Computed values

At the HSE level, ZrCu2As2 [P-3m1] shows a computed E_gap of 0.00 eV.

According to r²SCAN, CaYMg17 [R3m] has a resistivity × MFP, worst axis of 23.9 ×10⁻¹⁶ Ω m².

At the DFT-LDA level, KSr3Zn2 [P4mm] shows a density of states N(E) averaged over approximately EF ± 0.2 eV of 0.800 states/eV per atom.

According to r²SCAN, TiMo3Mn2B4 [Amm2] has a Ti 3d partial density of states at the Fermi level per eV per Ti atom of 0.65, a Mo 4d partial density of states at the Fermi level per eV per Mo atom of 0.56, a Mn 3d partial density of states at the Fermi level per eV per Mn atom of 0.55 and a B 2p partial density of states at the Fermi level per eV per B atom of 0.069.

At the r²SCAN level, Ca3SeS2 [P-3m1] shows a ν of the strongest IR band of 218 cm⁻¹, an IR intensity of the most intense mode of 1469 km/mol, a combined IR intensity of all vibrational modes of 2404 km/mol and a highest LO frequency of the IR-active modes of 333 cm⁻¹.

At the r2SCAN+rVV10 level, Rb3PrTb2Te6 [C2/m] shows a volume of 37.7 Å³ per atom.

According to r²SCAN, Fe3GeO4 [I-42m] (P = 1.5 GPa) (remark: not the ground state) has a net magnetic moment μ of 1.50 Bohr magnetons per atom.

At the r²SCAN level, the (010) surface of SrCa3Sn2 [Pmc21] (ending in Ca over Sn) shows a γ_surf of 0.67 J/m^2.

At the r²SCAN level, BaCd [Pm-3m] shows an unscreened plasma energy of the conduction electrons of 4.60 eV, an energy of the lowest-lying plasmon of 7.73 eV, a plasmonic figure of merit −ε′/ε″ at 633 nm of 0.16, a percentage of solar radiation absorbed by an opaque slab of 38 %, a VLT (10 nm film) of 34 % and an average interband ε₂ between 800 and 2500 nm of 21.

At the r²SCAN level, CaIrZnIn [C2/m] shows a C46 of 6.4 GPa.

At the r2SCAN+rVV10 level, K2NbI4Br2 [C2/m] shows a Néel temperature of 16 K, a MFA critical temperature Tc of 23 K, a Curie–Weiss θ of -17 K, an energy span of the magnon dispersion of 13 meV, a maximum magnon propagation speed of 9.6 km/s and a minimum spin-wave velocity of 3.1 km/s.

According to r2SCAN with HSE06 band edges, P_S in Bi4Cu4S9 [Pnma] (4c site (0.19, 0.25, 0.25), most favorable growth conditions for this defect) (remark: further charges may be stable) has a charge-state -1 formation energy (EF at the VB maximum) of 1.72 eV.